formula, space group, theory, root mean square Fermi speed [×10⁶ m/s], coupling weighted logarithmic mean phonon energy [meV], coupling weighted root mean square phonon energy [meV], lambda times mean square phonon energy [meV²], phonon energy below which half of lambda lies [meV], highest phonon energy [meV]
Sc6Rh7Al16, Fm-3m, DFT (r2SCAN), 0.28, 15, 21, 170, 15, 49
orthorhombic Cu4LaCa, "Immm, orthorhombic", DFT (r2SCAN), 0.49, 9.6, 12, 68, 9.9, 26
tetragonal CoTa4P, "P4/mcc, tetragonal", DFT (r2SCAN), 0.24, 16, 20, 150, 15, 45
rhombohedral AuNi2Ge4, "R-3m, rhombohedral", PBEsol + spin-orbit coupling, 0.75, 12, 16, 100, 13, 33